Computed values

With HSE06+D3, we obtain for a sheet of HfZrS2Se2 [Cm] (1 layer) a cleaving energy of 0.23 J/m². With MACE-MPA-0+D3(BJ) (machine-learned potential), we obtain for a two-dimensional crystal of HfS₂ (hafnium sulfide) [R-3m] (3-layer) a cleaving energy of 0.36 J/m². With PET-MAD-S 1.6+D3(BJ) (machine-learned potential), we obtain for a two-dimensional crystal of AlSCl [P3m1] (3-layer) a cleaving energy of 0.40 J/m². Calculations on a two-dimensional crystal of ordered MoSe₁.₆Te₀.₄ [Cm] (2-layer) with rVV10 yield a cleaving energy of 0.46 J/m². Calculations on a two-dimensional crystal of TiSn₂Pt₂Se₁₀ (titanium tin platinum selenide) [C2/m] (2-layer) with r2SCAN+D3(BJ) yield a cleaving energy of 0.36 J/m². With rVV10, we obtain for a two-dimensional crystal of intermetallic MgZnBi [C2/m] (1 ML) a cleaving energy of 0.51 J/m². With HSE06+D3, we obtain for a two-dimensional crystal of MgSnAt₄ [C2/m] (2-layer) a cleaving energy of 0.14 J/m². Calculations on a two-dimensional crystal of LiScI₄ (lithium scandium iodide) [C2/m] (4-layer) with HSE06+D3 yield a cleaving energy of 0.14 J/m². With r2SCAN+D3(BJ), we obtain for a two-dimensional crystal of VPt₂S₄Te₂ [C2/m] (2-layer) a cleaving energy of 0.39 J/m². Calculations on a sheet of BiSbSe3 [Pmn21] (3 layers) with rVV10 yield a cleaving energy of 0.53 J/m². Calculations on a two-dimensional crystal of ZnTeMoO₆ [P2₁2₁2] (1 ML) with HSE06+D3 yield a cleaving energy of 0.38 J/m². With PET-OMAD-S+D3(BJ) (machine-learned potential), we obtain for a two-dimensional crystal of ordered ReS₀.₅Te₁.₅ [P-1] (2-layer) a cleaving energy of 0.91 J/m². With r2SCAN+D3(BJ)-ATM, we obtain for a two-dimensional crystal of CdI2-type CaI₂ [P-3m1] (1 ML) a cleaving energy of 0.14 J/m². Calculations on a sheet of WReS2Se2 [Cm] (1 layer) with r2SCAN+D3(BJ) yield a cleaving energy of 0.47 J/m². With rVV10, we obtain for a two-dimensional crystal of MoTe₂ (molybdenum telluride) [P6₃mc] (3-layer) a cleaving energy of 0.45 J/m². Calculations on a two-dimensional crystal of ordered GaTe₀.₅S₀.₅ [P-3m1] (4-layer) with r2SCAN+D3(BJ) yield a cleaving energy of 0.26 J/m². With r2SCAN+D3(BJ), we obtain for a two-dimensional crystal of ordered In₀.₇₅Ga₀.₂₅Se [Cm] (1 ML) a cleaving energy of 0.26 J/m². Calculations on a two-dimensional crystal of HfSeH₂ [R-3m] (3-layer) with MACE-MPA-0+D3(BJ) (machine-learned potential) yield a cleaving energy of 0.70 J/m². Calculations on a two-dimensional crystal of ScOI [C2/m] (1 ML) with r2SCAN+D3(BJ) yield a cleaving energy of 0.23 J/m². Calculations on a two-dimensional crystal of SrS₂O₆ [R3] (2-layer) with r2SCAN+D3(BJ) yield a cleaving energy of 0.13 J/m². Calculations on a two-dimensional crystal of orthorhombic SiP₂ [Pnma] (2-layer) with MACE-MPA-0+D3(BJ) (machine-learned potential) yield a cleaving energy of 0.58 J/m². Calculations on a sheet of Bi2Sb4SeTe8 [Cm] (2 layers) with rVV10 yield a cleaving energy of 0.44 J/m². Calculations on a two-dimensional crystal of Zr₃VTe₈ (zirconium vanadium telluride) [R-3m] (1 ML) with rVV10 yield a cleaving energy of 0.39 J/m². Calculations on a sheet of gamma-H4NBr [P4/nmm] (1 layer) with LDA yield a cleaving energy of 0.46 J/m². Calculations on a two-dimensional crystal of SnZrO₃ (tin zirconium oxide) [R-3] (3-layer) with r2SCAN+rVV10 yield a cleaving energy of 0.25 J/m². Calculations on a sheet of HfSn2S3Se3 [R3] (1 layer) with r2SCAN+D3(BJ)-ATM yield a cleaving energy of 0.23 J/m². Calculations on a two-dimensional crystal of ordered YOBr₀.₅I₀.₅ [P4mm] (1 ML) with r2SCAN+D3(BJ)-ATM yield a cleaving energy of 0.22 J/m². Calculations on a two-dimensional crystal of CuC₃NH₄I [P-1] (2-layer) with r2SCAN+D3(BJ) yield a cleaving energy of 0.24 J/m². Calculations on a two-dimensional crystal of Mg₂Al₂Se₅ (magnesium aluminum selenide) [P-3m1] (2-layer) with PET-OMAD-S+D3(BJ) (machine-learned potential) yield a cleaving energy of 0.43 J/m². With rVV10, we obtain for a two-dimensional crystal of TlHCl₂ [P2₁/m] (3-layer) a cleaving energy of 0.23 J/m². Calculations on a sheet of TlF [Pbcm] (1 layer) with r2SCAN+rVV10 yield a cleaving energy of 0.32 J/m². With rVV10, we obtain for a two-dimensional crystal of Te₂SeO₇ [Pmn2₁] (1 ML) a cleaving energy of 0.78 J/m².